Na2(BH4)F (R3m) | r²SCAN | total spin moment 0.00 μB/formula unit
Co3Ni2Pt (C2) | r²SCAN | magnetic moment per formula unit 7.52 μB